[r2SCAN meta-GGA] Sr2Pb2CoO7 (space group P-42_1m): theoretical density = 6.10 g/cm3, E_coh = 4.49 eV per atom, density of states at the Fermi level = 0.097 per eV per atom
[r2SCAN meta-GGA] RbCu3O4 (space group P4/mmm): theoretical density = 4.39 g/cm3, decomposition energy ΔE_d (compound minus competing phases) = 39 meV atom⁻¹, E_coh = 3.89 eV per atom
[DFT (PBEsol)] YCd3 (space group Fm-3m): theoretical density = 8.09 g/cm3, density of states at the Fermi level = 0.33 per eV per atom
[r2SCAN meta-GGA] Cs2K2IrO4 (space group C2/m): theoretical density = 5.10 g/cm3, decomposition energy ΔE_d (compound minus competing phases) = 5 meV atom⁻¹, E_coh = 3.76 eV per atom